Calculated properties

Task: estimate the DFT (r2SCAN) result for a self-trapped electron in sulvanite Cu3NbS4 (P-43m) (remark: no self-trapped carrier was found).
Answer: trapping energy E_trap 0.00 eV

Task: estimate the DFT (r2SCAN) result for Ta2RuB2 (#128).
Answer: B–B nearest-neighbor distance 1.88 Å, first-neighbor distance r(Ru–B) 2.38 Å and first-neighbor distance r(Ta–B) 2.40 Å

Task: estimate the r2SCAN+rVV10 result for MnSe5 (#10).
Answer: average Bader volume of Mn 10.3 Å^3 and average Bader volume of Se 25.1 Å^3

Task: estimate the r2SCAN shifted to the HSE06 gap with spin–orbit coupling result for Cs4Na2BiAs (#187).
Answer: ordinary refractive index at 589 nm 2.60 and refractive index nc at 589 nm 2.49

Q: What does r2SCAN+rVV10 give for the Hf(0001)–ML GaSe interface (remark: the sheet didn't stay whole)?
A: The unrelaxed work of separation W_sep is 3.78 J m-2, the sheet-to-surface distance is 2.24 Å, the contact work function is 4.50 eV and the ΔE_vac on adding the sheet is 0.384 eV.

Q: What does DFT (r2SCAN) give for BaCuSi2As3 (#62)?
A: The magnitude of e²qQ/h at the Cu site is 29.1 MHz, the highest NQR transition frequency for Cu is 14.6 MHz, the Vzz at the Si nucleus is -2.42 ×10²¹ V/m² and the Si quadrupolar asymmetry parameter ηQ is 0.26.

Q: What does DFT (r2SCAN) give for Rb2PbZr3O8 (#160)?
A: The hole effective mass mh* in the (001) plane is 6.8 m_0 and the c-axis hole mass mh,c is 1.6 m_0.

Task: estimate the r2SCAN+rVV10 result for amorphous Hf50Si23Lu14Al13 oxide (remark: a learned potential made the glass; this method failed its lab check; its conductivities tend to be low).
Answer: 100 K thermal conductivity by the Allen-Feldman (AF) method 0.338 W/m·K, 150 K thermal conductivity by the Allen-Feldman (AF) method 0.462 W/m·K, 200 K thermal conductivity by the Allen-Feldman (AF) method 0.559 W/m·K, 250 K thermal conductivity by the Allen-Feldman (AF) method 0.631 W/m·K, 400 K thermal conductivity by the Allen-Feldman (AF) method 0.753 W/m·K and 500 K thermal conductivity by the Allen-Feldman (AF) method 0.793 W/m·K

Task: estimate the r2SCAN+rVV10 result for Rb2YBiSe4 (#10).
Answer: hole mass along the a-axis 0.38 m_0, b-axis hole mass mh,b 2.1 m_0 and out-of-plane hole effective mass (⊥ ab) 5.3 m_0

Q: What does r2SCAN with spin–orbit coupling give for CdMn2Cl6 (#162)?
A: The MAE per unit volume is -0.18 MJ/m³ and the magnetocrystalline anisotropy energy is -0.12 meV per magnetic atom.

Experiment gives Mg2Si (Fm-3m) a band gap of 0.78 eV (antifluorite).
Task: estimate the DFT (r2SCAN) result for magnesium silicide (Mg2Si) (#225).
Answer: calculated energy band gap 0.44 eV

Q: What does DFT (r2SCAN) give for In3Ga2 (#15)?
A: The reflectivity (450 nm) is 83 %, the reflectivity (550 nm) is 82 %, the reflectivity (633 nm) is 83 % and the reflectivity (650 nm) is 83 %.

Task: estimate the DFT (r2SCAN) result for YNiAl (Pnma).
Answer: spectral width of the indefinite-permittivity range 0.00 eV and interband ε2 averaged over 800–2500 nm 40

Task: estimate the rev-vdW-DF2 result for Pm2SCl2 (#166) (remark: 4f moments left out).
Answer: magnetic moment per atom 0.00 μB per atom

Q: What does DFT (r2SCAN) give for CeIr2Ge2 (P4/nmm)?
A: The ΔHf is -0.86 eV/atom.

Q: What does DFT (r2SCAN) give for a (11-20) slab of Hf5Sn3B (#193)?
A: The E_surf is 1.58 J m-2.

Q: What does DFT-PBEsol give for Heusler Co2ZrSn (#225)?
A: The current-weighted average electron MFP ⟨ℓ⟩ at 300 K is 12 nm and the conductivity spin polarization (σ_maj − σ_min)/(σ_maj + σ_min) is 100 %.

Q: What does r2SCAN+rVV10 give for Zn2PaBr8 (#12)?
A: The V/N is 36.2 Å^3/atom.

Task: estimate the r2SCAN+U result for GaV2O6 (#102).
Answer: first-neighbor distance r(V–O) 1.77 Å and first-neighbor distance r(Ga–O) 1.94 Å

Task: estimate the DFT (r2SCAN) result for Zr on CdSe(000-1).
Answer: interfacial energy -1.29 J m-2

Task: estimate the DFT (r2SCAN) result for Pt8InGa2 (#12).
Answer: σ_abs/V for a small spherical nanoparticle in water at λ = 400–700 nm 17 μm²/μm³ and σ_abs/V for a small spherical nanoparticle in water at λ = 700–1350 nm 4.2 μm²/μm³

Task: estimate the r2SCAN+rVV10 result for glassy Zr–Ti–O (18.3 at.% Zr, 15 at.% Ti and 66.7 at.% O) (remark: a learned potential made the glass; this method failed its lab check; its conductivities tend to be low).
Answer: 600 K thermal conductivity by the Allen-Feldman (AF) method 1.29 W/m·K

Task: estimate the DFT (r2SCAN) result for Nb6RuZn (#139).
Answer: plasma energy 4.32 eV, root mean square (RMS) electron velocity on the Fermi surface 4.19 ×10⁵ m/s, ρλ 11.8 ×10⁻¹⁶ Ω m², lowest plasma frequency ωp 2.89 eV, highest plasma frequency ωp in any direction 4.88 eV and product of resistivity and electron mean free path along the most favourable axis 9.21 ×10⁻¹⁶ Ω m²

Task: estimate the DFT (r2SCAN) result for neutral Sb_Ca (9-fold site) in Ca3Cu2Mn2Sb4 (#164) (33-site supercell, all Δμ = 0 relative to the elemental phases) (remark: doubtful: it includes the strain energy of another functional's geometry).
Answer: defect formation energy 3.99 eV

Q: What does r2SCAN+U give for a (11-20) slab of 2H-silver ferrite (AgFeO2 termination above AgFeO2)?
A: The sphere-integrated magnetic moment of the topmost iron atoms is 3.70 μ_B.

Q: What does r2SCAN+rVV10 give for (NH4)4P2O7 (#15)?
A: The effective mass of electrons at an angle of 7° to the normal of the ab plane is 0.52 m_0, the electron effective mass along a direction 7° from [100] is 0.53 m_0 and the conduction-band effective mass along b is 0.54 m_0.

Q: What does hybrid DFT (HSE06) give for ZrTaFe2 (P4/mmm) (remark: doubtful)?
A: The minimum optical phonon frequency ω_min at the Γ point (imaginary modes negative) is -59.11 cm⁻¹.

Task: estimate the r2SCAN+rVV10 result for yttrium oxynitrate (YO(NO3)) (#39).
Answer: ΔHf -1.86 eV/atom

Task: estimate the DFT (r2SCAN) result for Ca3Au (#63).
Answer: CIELAB lightness L* 87, redness (a*) -2, colour coordinate b* 5 and chroma (C*ab) 6

Task: estimate the PET-OMat-S (machine-learned potential) result for Y2CuAl (#225).
Answer: bulk modulus K 63 GPa

Q: What does DFT (r2SCAN) give for BiTa3O9 (#62)?
A: The ΔHf is -2.77 eV/atom.

Q: What does PET-OMat-S (machine-learned potential) give for indium monoselenide (InSe) (#139) (under biaxial strain of +0.5% in the (001) plane)?
A: The V/N is 25.8 Å^3/atom.